Within r²SCAN, intermetallic HfFeAl<sub>4</sub> (Pmma) is found to have a density of states at the Fermi level of 0.35 per eV per atom. intermetallic Y<sub>6</sub>Ni<sub>2</sub>Au (Immm) was studied in r²SCAN, where its density of states at the Fermi level equals 0.99 per eV per atom. Within r²SCAN, intermetallic Cu<sub>2</sub>Au<sub>2</sub>Sn (P4/mbm) is found to have a density of states at the Fermi level of 0.29 per eV per atom. intermetallic Ru<sub>6</sub>GaAl<sub>5</sub> (Immm) was studied in r²SCAN, where its density of states at the Fermi level equals 0.78 per eV per atom. Within r²SCAN, LaScNi<sub>2</sub>Ge<sub>2</sub> (lanthanum scandium nickel germanide) (P-3m1) is found to have a density of states at the Fermi level of 0.40 per eV per atom. Within r²SCAN, ScRh2Zn (P4/mmm) is found to have a density of states at the Fermi level of 0.33 per eV per atom. LaPt<sub>2</sub>O<sub>4</sub> (lanthanum platinum oxide) (I4<sub>1</sub>/a) was studied in r²SCAN, where its density of states at the Fermi level equals 0.52 per eV per atom. ordered Mg<sub>3.5</sub>Zn<sub>0.5</sub>Pd (P3m1) was studied in r²SCAN, where its density of states at the Fermi level equals 0.36 per eV per atom. Sc<sub>2</sub>Ru<sub>6</sub>BC (Fm-3m) was studied in r²SCAN, where its density of states at the Fermi level equals 0.90 per eV per atom. Within r²SCAN, Au2Zn3 (Fdd2) is found to have a density of states at the Fermi level of 0.22 per eV per atom. Y<sub>5</sub>Si<sub>3</sub> (yttrium silicide) (I4/mcm) was studied in r²SCAN, where its density of states at the Fermi level equals 0.93 per eV per atom. Within r²SCAN, SrRuIrP<sub>2</sub> (strontium ruthenium iridium phosphide) (I-4m2) is found to have a density of states at the Fermi level of 0.30 per eV per atom. Within r²SCAN, intermetallic CaPt<sub>3</sub>Ga<sub>6</sub> (P2<sub>1</sub>/m) is found to have a density of states at the Fermi level of 0.39 per eV per atom. Ca<sub>5</sub>Sb<sub>3</sub> (calcium antimonide) (P6<sub>3</sub>/mcm) was studied in r²SCAN+rVV10, where its density of states at the Fermi level equals 0.093 per eV per atom. Within r²SCAN, intermetallic ScRh<sub>4</sub>Sn<sub>3</sub> (I4/mmm) is found to have a density of states at the Fermi level of 0.52 per eV per atom. Sc4SbN3 (P63/mmc) was studied in r²SCAN, where its density of states at the Fermi level equals 0.34 per eV per atom. LaMgSn6 (P4/mmm) was studied in r²SCAN, where its density of states at the Fermi level equals 0.47 per eV per atom. intermetallic ScZr<sub>3</sub>Ti<sub>2</sub> (P-62m) was studied in r²SCAN, where its density of states at the Fermi level equals 0.70 per eV per atom. Within r²SCAN, intermetallic Cu<sub>2</sub>HfGa (Fm-3m) is found to have a density of states at the Fermi level of 0.27 per eV per atom. Within r²SCAN, La2Ni2GaAl (Pm) is found to have a density of states at the Fermi level of 0.75 per eV per atom. Within r²SCAN, Y<sub>2</sub>TiRh<sub>4</sub>P<sub>3</sub> (yttrium titanium rhodium phosphide) (P-4m2) is found to have a density of states at the Fermi level of 0.51 per eV per atom. intermetallic Gd<sub>2</sub>Ag (I4/mmm) was studied in r²SCAN, where its density of states at the Fermi level equals 0.69 per eV per atom. Within r²SCAN, MoCrGaC (P63mc) is found to have a density of states at the Fermi level of 0.36 per eV per atom. RhPdGe<sub>2</sub> (rhodium palladium germanide) (P2<sub>1</sub>/m) was studied in r²SCAN, where its density of states at the Fermi level equals 0.33 per eV per atom. L12 hafnium trialuminide was studied in r²SCAN, where its density of states at the Fermi level equals 0.41 per eV per atom. Within r²SCAN, intermetallic BaPd<sub>5</sub>In<sub>2</sub> (Immm) is found to have a density of states at the Fermi level of 0.33 per eV per atom. Within r²SCAN, La<sub>2</sub>TaIr<sub>4</sub>Ge<sub>3</sub> (lanthanum tantalum iridium germanide) (P-4m2) is found to have a density of states at the Fermi level of 0.64 per eV per atom. Ni<sub>5</sub>As (nickel arsenide) (C2/m) was studied in r²SCAN, where its density of states at the Fermi level equals 0.99 per eV per atom. Sr<sub>3</sub>Al<sub>2</sub>Sb<sub>4</sub> (strontium aluminum antimonide) (C2/m) was studied in r²SCAN+rVV10, where its density of states at the Fermi level equals 0.035 per eV per atom. Within r²SCAN, intermetallic NbRhIrZn (I-4m2) is found to have a density of states at the Fermi level of 0.32 per eV per atom. Y<sub>3</sub>WC<sub>3</sub> (yttrium tungsten carbide) (Cmcm) was studied in r²SCAN, where its density of states at the Fermi level equals 0.31 per eV per atom. Tl5Ca3Cl12 (P-62m) was studied in r²SCAN+rVV10, where its density of states at the Fermi level equals 0.26 per eV per atom.